- Pb3ZrTi2O9 (space group #25): r2SCAN ⟨V_Bader⟩(Pb) 20.3 Å3, ⟨V_Bader⟩(Zr) 10.1 Å3, ⟨V_Bader⟩(Ti) 7.3 Å3, ⟨V_Bader⟩(O) 13.2 Å3
- TaCu2Au3 (space group #123): r2SCAN ⟨V_Bader⟩(Ta) 14.4 Å3, ⟨V_Bader⟩(Cu) 11.1 Å3, ⟨V_Bader⟩(Au) 18.7 Å3
- RbNb3O8 (space group #59): r2SCAN ⟨V_Bader⟩(Rb) 27.5 Å3, ⟨V_Bader⟩(Nb) 9.7 Å3, ⟨V_Bader⟩(O) 16.4 Å3
- BaLaMnNbO6 (space group #1): r²SCAN+U ⟨V_Bader⟩(Ba) 21.3 Å3, ⟨V_Bader⟩(La) 18.7 Å3, ⟨V_Bader⟩(Mn) 9.6 Å3, ⟨V_Bader⟩(Nb) 8.8 Å3, ⟨V_Bader⟩(O) 13.1 Å3
- C16H14N2O4Pb (space group C2/c): r²SCAN+rVV10 ⟨V_Bader⟩(N) 13.6 Å3, ⟨V_Bader⟩(H) 6.6 Å3, ⟨V_Bader⟩(Pb) 22.9 Å3, ⟨V_Bader⟩(C) 9.9 Å3, ⟨V_Bader⟩(O) 17.0 Å3
- Y2PdGa6 (space group #225): r2SCAN ⟨V_Bader⟩(Y) 16.3 Å3, ⟨V_Bader⟩(Pd) 20.0 Å3, ⟨V_Bader⟩(Ga) 19.2 Å3
- Fe5Si3 (space group #65): r2SCAN ⟨V_Bader⟩(Fe) 10.5 Å3, ⟨V_Bader⟩(Si) 10.4 Å3
- SrPt4Ge2 (space group #136): r2SCAN ⟨V_Bader⟩(Sr) 16.6 Å3, ⟨V_Bader⟩(Pt) 19.8 Å3, ⟨V_Bader⟩(Ge) 14.2 Å3
- Y2SeBr2 (space group R-3m): r²SCAN+rVV10 ⟨V_Bader⟩(Y) 16.2 Å3, ⟨V_Bader⟩(Se) 30.5 Å3, ⟨V_Bader⟩(Br) 37.1 Å3
- Mg8Zn (space group #139): r2SCAN ⟨V_Bader⟩(Mg) 18.2 Å3, ⟨V_Bader⟩(Zn) 46.8 Å3
- Cs3BaMg2F9 (space group #164): r2SCAN ⟨V_Bader⟩(Cs) 31.0 Å3, ⟨V_Bader⟩(Ba) 22.8 Å3, ⟨V_Bader⟩(Mg) 4.8 Å3, ⟨V_Bader⟩(F) 15.1 Å3
- Li2FeSiO4 (lithium iron silicate) (space group #14): r²SCAN+U ⟨V_Bader⟩(Li) 3.0 Å3, ⟨V_Bader⟩(Fe) 11.7 Å3, ⟨V_Bader⟩(Si) 2.8 Å3, ⟨V_Bader⟩(O) 15.8 Å3